| Crystal | Symmetry | Case | Functional | Remark | Result |
|---|---|---|---|---|---|
| zirconium nitride (Zr$_2$N) | R$\bar{3}$m | - | r2SCAN meta-GGA | - | mean Bader effective charge Q$_B$ of Zr 1.01 e; mean Bader effective charge Q$_B$ of N -2.02 e |
| titanium nickel nitride (Ti$_4$NiN$_2$) | Cmcm | - | r2SCAN meta-GGA | - | electron occupation of the 3d subshell per titanium atom 2.7; centroid of the occupied Ti 3d PDOS (E$_F$ = 0) -2.47 eV; electron occupation of the 3d subshell per nickel atom 8.8; centroid of the occupied Ni 3d PDOS (E$_F$ = 0) -2.63 eV; electron occupation of the 2p subshell per nitrogen atom 4.2; centroid of the occupied N 2p PDOS (E$_F$ = 0) -5.25 eV |
| cesium potassium palladium hydride (CsKPdH$_4$) | I$\bar{4}$m2 | strontium incorporated on the cesium sublattice (SrCs), 1 in 4 | r2SCAN0 | doubtful | M$_{tot}$ per cell 0.250 μB; maximum site-projected spin moment 0.016 μB |
| intermetallic CrPdPt$_6$ | P4/mmm | - | r2SCAN meta-GGA | - | magnitude of the Pd quadrupole coupling constant 39.7 MHz; highest Pd NQR frequency 11.9 MHz |
| cinnabar-type HgSe | P3221 | O on Se's site, in the growth that favours it most | r2SCAN+rVV10 with HSE06 band edges | further charges may be stable | formation energy in the +3 charge state with the Fermi level at the valence band maximum 0.61 eV; formation energy in the +2 charge state with the Fermi level at the valence band maximum 0.58 eV; formation energy in the 0 charge state with the Fermi level at the valence band maximum 0.78 eV; formation energy in the -1 charge state with the Fermi level at the valence band maximum 2.41 eV; formation energy in the -2 charge state with the Fermi level at the valence band maximum 3.96 eV |
| intermetallic Zn$_3$Ga$_2$Al$_2$ | P$\bar{1}$ | - | r2SCAN meta-GGA | - | elastic constant C$_{24}$ -0.3 GPa; elastic constant C$_{25}$ 0.5 GPa; elastic constant C$_{26}$ 13.6 GPa; elastic constant C$_{34}$ 0.3 GPa; elastic constant C$_{35}$ 0.3 GPa; elastic constant C$_{36}$ 11.4 GPa |
| chalcopyrite SnCdP$_2$ | I$\bar{4}$2d | +3.6% shear strain between [110] and [001] | AK13 | - | m$_h$* (harmonic average over directions) 0.286 m_0 |
| zirconium niobium tungsten nitride (Zr$_3$Nb$_2$WN$_6$) | P3m1 | - | r2SCAN meta-GGA | - | electronic DOS in a window of about ±0.4 eV centered on the Fermi energy 0.337 states/eV per atom |
| intermetallic ScRu$_2$RhGa$_4$ | R$\bar{3}$m | - | r2SCAN meta-GGA | - | electron occupation of the 3d subshell per scandium atom 2.0; centroid of the occupied Sc 3d PDOS (E$_F$ = 0) -2.37 eV; electron occupation of the 4d subshell per ruthenium atom 7.5; centroid of the occupied Ru 4d PDOS (E$_F$ = 0) -2.11 eV; electron occupation of the 4d subshell per rhodium atom 8.4; centroid of the occupied Rh 4d PDOS (E$_F$ = 0) -2.86 eV |
| I-Cu2WS4 | I-42m | W vacancy, in the growth that favours it most | r2SCAN+rVV10 with HSE06 band edges | further charges may be stable | defect formation energy with E$_F$ halfway between the VBM and CBM 2.12 eV |
| Sc$_2$O$_2$Te | P$\bar{3}$m1 | - | r2SCAN meta-GGA | - | compression modulus 118 GPa |
| Bi2Cu5B4O14 | P-1 | - | r2SCAN+U | - | total magnetic moment per atom 0.04 μB/atom |
| La3Mg2Pd4 | C2/m | - | r2SCAN meta-GGA | - | real part ε$_1$ of the complex permittivity for 633 nm light -3.7; imaginary part of the relative permittivity at 633 nm 12 |
| Sr$_2$SeS | P4/mmm | - | PET-OMat-S (machine-learned potential) | - | energy relative to the composition-weighted average of SrS and SrSe in their Fm$\bar{3}$m forms 14.06 meV/atom |
| potassium sodium zinc fluoride (K$_4$NaZn$_3$F$_{12}$) | Im$\bar{3}$m | - | r2SCAN meta-GGA | - | 400–700 nm absorption cross section per volume of a sphere in water in the small-particle limit 3.5 μm²/μm³; 700–1350 nm absorption cross section per volume of a sphere in water in the small-particle limit 2.9 μm²/μm³ |
| intermetallic Sr$_5$RhAg$_2$ | C2/c | - | r2SCAN meta-GGA | - | V$_{zz}$ at the Rh nucleus -2.17 ×10²¹ V/m²; electric field gradient asymmetry η at the rhodium nucleus 0.95; V$_{zz}$ at the Ag nucleus -2.73 ×10²¹ V/m²; electric field gradient asymmetry η at the silver nucleus 0.95 |